{"formula": "NbV8W3", "sg": "P3m1", "xc": "r2SCAN meta-GGA", "⟨V_Bader⟩(Nb) [Å³]": 15.4, "⟨V_Bader⟩(V) [Å³]": 11.9, "⟨V_Bader⟩(W) [Å³]": 20.4}
{"formula": "Nb6CoSn2", "sg": "P-62m", "xc": "r2SCAN meta-GGA", "ρλ product along the least favorable axis [×10⁻¹⁶ Ω m²]": 33.2}
{"formula": "CoInZnZr", "sg": "F-43m", "xc": "r2SCAN meta-GGA", "ε″ (interband, 0.5 eV)": 42, "ε″ (interband, 0.75 eV)": 23, "ε″ (interband, 1 eV)": 40, "ε″ (interband, 1.25 eV)": 38, "ε″ (interband, 1.5 eV)": 33, "ε″ (interband, 2 eV)": 19}
{"formula": "CdF6NiPb", "sg": "P-31c", "xc": "r²SCAN+U", "Néel temperature [K]": 1.4, "magnetic ordering temperature in the mean-field approximation [K]": 1.9, "Weiss temperature θW [K]": -2.4, "magnon bandwidth W [meV]": 0.63, "maximum magnon velocity [km/s]": 0.40, "velocity of the slowest spin waves [km/s]": 0.29}